WC run on Rb2LiRhBr6 [P-3m1] finished: computed band gap = 1.4 eV
DFT (r2SCAN) run on BaMoO3(SeO3) [P21/c], small electron polaron finished: trapping energy = 0.66 eV, level below conduction band = 1.58 eV, distortion energy = 0.92 eV, hopping barrier = 0.30 eV